Simulation summary

r2SCAN+rVV10 gives orthorhombic InVO<sub>4</sub>(010) on hexagonal MoSe<sub>2</sub>(0001) a W<sub>sep</sub> of 0.284 J m⁻², a shortest interatomic distance across the interface of 3.08 angstrom and an interfacial dipole shift of 1.39 eV.

r2SCAN+rVV10 gives cubic Al(100) on orthorhombic SrZrO<sub>3</sub>(010), fit 3 (remark: this method failed a lab check: work of separation) a W<sub>sep</sub> of 1.27 J m⁻².

r2SCAN+rVV10 predicts that hexagonal PtSn(10-10) on hexagonal YSi<sub>2</sub>(10-11) has a W<sub>sep</sub> of 1.55 J m⁻², a shortest interatomic distance across the interface of 2.43 angstrom and a junction contact potential of 0.40 eV.

r2SCAN+rVV10 predicts that I41/amd Sn(110) on Fddd TiSi2(010), fit 3 has a W<sub>sep</sub> of 2.00 J m⁻², a shortest interatomic distance across the interface of 2.67 angstrom and a junction contact potential of 0.138 eV.

r2SCAN+rVV10 predicts that YGaI (2L) has a work of separation W<sub>sep</sub> of 0.237 J m⁻², an interlayer shear force constant per unit area of 9.83 GPa/nm and a z<sub>min</sub>(upper-layer nuclei) − z<sub>max</sub>(lower-layer nuclei) of 3.44 angstrom.

r2SCAN+rVV10 gives tetragonal TiAl(001) on cubic Ti<sub>2</sub>C(100) a W<sub>sep</sub> of 3.54 J m⁻², a shortest interatomic distance across the interface of 2.13 angstrom and a junction contact potential of 0.777 eV.

r2SCAN+rVV10 predicts that tetragonal Hf<sub>3</sub>Si<sub>2</sub>(100) on cubic Al(111) has a W<sub>sep</sub> of 3.03 J m⁻², a shortest interatomic distance across the interface of 2.42 angstrom and a junction contact potential of -0.667 eV.

r2SCAN+rVV10 gives hexagonal Ti(0001) on monoclinic Ba<sub>2</sub>TiO<sub>4</sub>(10-1) (remark: this method failed a lab check: work of separation) a W<sub>sep</sub> of 2.15 J m⁻².

r2SCAN+rVV10 gives cubic LaSn<sub>3</sub>(110) on cubic CdTe(110) (remark: this method failed a lab check: work of separation) a W<sub>sep</sub> of 1.08 J m⁻².

r2SCAN+rVV10 gives I4/mmm Rb2HgO2(001) on Pm-3m CsPbBr3(110), fit 2 a W<sub>sep</sub> of 0.117 J m⁻², a shortest interatomic distance across the interface of 3.44 angstrom and an interfacial dipole shift of -0.560 eV.

r2SCAN+rVV10 gives Pnnm InS(010) on F-43m ZnSe(110) a W<sub>sep</sub> of 0.781 J m⁻², a shortest interatomic distance across the interface of 2.26 angstrom and an interfacial dipole shift of 0.996 eV.

r2SCAN+rVV10 predicts that tetragonal AgAlTe<sub>2</sub>(101) on rhombohedral GeSb<sub>2</sub>Te<sub>4</sub>(0001) has a W<sub>sep</sub> of 0.22 J m⁻², a shortest interatomic distance across the interface of 2.91 angstrom and an interfacial dipole shift of 0.26 eV.

r2SCAN+rVV10 gives cubic YNi<sub>2</sub>(100) on tetragonal TlInSe<sub>2</sub>(110) (remark: this method failed a lab check: work of separation) a W<sub>sep</sub> of 2.18 J m⁻².

r2SCAN+rVV10 predicts that rhombohedral Al<sub>2</sub>O<sub>3</sub>(01-12) on orthorhombic Ca<sub>2</sub>Si(001) has a W<sub>sep</sub> of 1.14 J m⁻², a shortest interatomic distance across the interface of 2.32 angstrom and an interfacial dipole shift of 0.37 eV.

r2SCAN+rVV10 gives rhombohedral Sb<sub>2</sub>Te<sub>3</sub>(0001) on monoclinic LuTaO<sub>4</sub>(010) a W<sub>sep</sub> of 0.316 J m⁻², a shortest interatomic distance across the interface of 3.28 angstrom and an interfacial dipole shift of -0.195 eV.

r2SCAN+rVV10 gives TiN(001) on HfO2(210) (polar orthorhombic hafnia structure) (remark: this method failed a lab check: a work of adhesion's change between two substrates) a W<sub>sep</sub> of 1.21 J m⁻², a work of adhesion (limited to the metal's work of cohesion) of 1.21 J m⁻² and a contact angle of 109 deg.

r2SCAN+rVV10 gives cubic RbH(100) on tetragonal CdZnTe<sub>2</sub>(001) [zincblende (100)] a W<sub>sep</sub> of 0.56 J m⁻², a shortest interatomic distance across the interface of 1.61 angstrom and an interfacial dipole shift of -2.28 eV.

r2SCAN+rVV10 gives cubic LiI(100) on tetragonal TeO<sub>2</sub>(101) a W<sub>sep</sub> of 0.454 J m⁻², a shortest interatomic distance across the interface of 1.87 angstrom and an interfacial dipole shift of 0.824 eV.

r2SCAN+rVV10 predicts that cubic RuAl(110) on rhombohedral Bi<sub>3</sub>Se<sub>4</sub>(0001) has a W<sub>sep</sub> of 2.00 J m⁻², a shortest interatomic distance across the interface of 2.44 angstrom and a junction contact potential of 0.122 eV.

r2SCAN+rVV10 gives F-43m BeSe(110) on F-43m ZnS(110) a W<sub>sep</sub> of 1.44 J m⁻², a shortest interatomic distance across the interface of 2.09 angstrom and a potential step due to the interface dipole of 0.18 eV.

r2SCAN+rVV10 gives cubic TiW(100) [bcc (100)] on monoclinic Ni<sub>3</sub>Sn<sub>4</sub>(001) a W<sub>sep</sub> of 3.20 J m⁻², a shortest interatomic distance across the interface of 2.38 angstrom and a junction contact potential of -0.272 eV.

r2SCAN+rVV10 predicts that Al3Sc(111) on HfC(001) (rock salt structure) has a W<sub>sep</sub> of 2.11 J m⁻², a work of adhesion (limited to the metal's work of cohesion) of 2.11 J m⁻², a contact angle of 66 deg and an interfacial spacing d of 2.33 angstrom.

r2SCAN+rVV10 gives CuAu(101) on W-ended W2B(001) (CuAl2 structure) a W<sub>sep</sub> of 4.05 J m⁻², a work of adhesion (limited to the metal's work of cohesion) of 2.81 J m⁻², a contact angle of 0 deg and an interfacial spacing d of 2.19 angstrom.

r2SCAN+rVV10 predicts that orthorhombic Co<sub>2</sub>Si(001) on cubic TiN(100) has a W<sub>sep</sub> of 2.37 J m⁻², a shortest interatomic distance across the interface of 1.89 angstrom and a junction contact potential of 2.02 eV.

r2SCAN+rVV10 predicts that cubic LiZnN(110) on tetragonal GeO<sub>2</sub>(110), fit 2 has a W<sub>sep</sub> of 0.772 J m⁻², a shortest interatomic distance across the interface of 1.83 angstrom and an interfacial dipole shift of -1.23 eV.

r2SCAN+rVV10 predicts that cubic VTc(110) on tetragonal CuBS<sub>2</sub>(101) (remark: this method failed a lab check: work of separation) has a W<sub>sep</sub> of 2.62 J m⁻².

r2SCAN+rVV10 gives cubic Cu(100) on cubic Y<sub>2</sub>C<sub>3</sub>(100) a W<sub>sep</sub> of 1.98 J m⁻², a shortest interatomic distance across the interface of 1.98 angstrom and a junction contact potential of 1.70 eV.

r2SCAN+rVV10 predicts that F-43m GaP(110) on Pmc21 ScAlN2(110) [wurtzite (10-10)] has a W<sub>sep</sub> of 1.17 J m⁻², a shortest interatomic distance across the interface of 1.74 angstrom and an interfacial dipole shift of 2.10 eV.

r2SCAN+rVV10 gives cubic GeTe(110) on tetragonal ZrSiO<sub>4</sub>(100) a W<sub>sep</sub> of 0.70 J m⁻², a shortest interatomic distance across the interface of 2.03 angstrom and an interfacial dipole shift of 0.13 eV.

r2SCAN+rVV10 gives orthorhombic SrZrO<sub>3</sub>(001) on orthorhombic LaLuO<sub>3</sub>(100) a W<sub>sep</sub> of 2.87 J m⁻², a shortest interatomic distance across the interface of 2.10 angstrom and an interfacial dipole shift of 0.0951 eV.

r2SCAN+rVV10 predicts that 4H SiC(10-10) on orthorhombic SiSe<sub>2</sub>(100) has a W<sub>sep</sub> of 0.58 J m⁻², a shortest interatomic distance across the interface of 1.98 angstrom and an interfacial dipole shift of -0.30 eV.

r2SCAN+rVV10 gives tetragonal Ba<sub>3</sub>SiO<sub>5</sub>(001) on monoclinic La<sub>2</sub>SiO<sub>5</sub>(100) a W<sub>sep</sub> of 1.02 J m⁻², a shortest interatomic distance across the interface of 2.20 angstrom and an interfacial dipole shift of -0.887 eV.